Simulation summary

- PaCaNaS₄ (Imma, orthorhombic): r2SCAN+rVV10 cell volume V (28 atoms) 759.6 Å³
- Mo₇Cu (P4/mmm, tetragonal): PBEsol volume of the conventional unit cell 119.9 Å³, number of atoms in the cell 8
- SnCaO₃ (P4/mbm, tetragonal): r²SCAN unit-cell volume (Z = 2) 126.2 Å³, volume per atom 12.62 Å³
- Pd₃Gd (Pm3̄m, cubic): HSE06 volume of the unit cell 70.00 Å³, number of formula units Z 1
- RhLaSi (P2₁3, cubic): r2SCAN+rVV10 unit cell volume (Z = 4) 258.6 Å³
- Sr7LaIr4Nb4O24 (P1): r²SCAN unit cell volume 508.0 Å³, number of atoms in the cell 40, volume per atom 12.70 Å³
- PtBi2 (C2/m): SevenNet-l3i5 (machine-learned potential) volume of the unit cell 319.1 Å³, number of atoms in the cell 12, volume per atom 26.59 Å³
- AlGaInN₃ (I2₁2₁2₁, orthorhombic): r²SCAN (remark: doubtful: a label or description may not fit the structure that was computed) unit cell volume (Z = 8) 591.2 Å³
- Cs3ScV2O8 (P-3m1): r²SCAN volume of the conventional unit cell (Z = 1) 252.7 Å³, volume per atom 18.05 Å³
- CuCsSi₂ (P4₂/mmc, tetragonal): PBEsol cell volume V (8 atoms) 362.4 Å³, volume per atom 45.30 Å³
- SrFe2O4 (Cmc21): r²SCAN unit cell volume 786.8 Å³, number of formula units Z 8, volume per atom 14.05 Å³
- CsBr (P6₃/mmc, hexagonal): PBEsol cell volume (Z = 2) 231.0 Å³